Task: estimate the r2SCAN, from the elastic constants result for Li4PdHg2Cd (I4/mmm).
Answer: longitudinal elastic wave velocity of the polycrystalline aggregate 2.83 km s⁻¹, polycrystalline shear wave velocity v_s 1.37 km s⁻¹ and Debye temperature θ_D calculated from elastic constants 172 K